Calculated properties

Compound, Symmetry, Functional, Cell volume per atom [Å³ per atom]
Pd₆SnTe₂, #107, MACE-MPA-0 (machine-learned potential), 19.4
MgNNi, #123, r2SCAN, 11.5
InSTl, #63, PBEsol, 26.7
HfMgSc₂, #65, optB86b-vdW, 22.8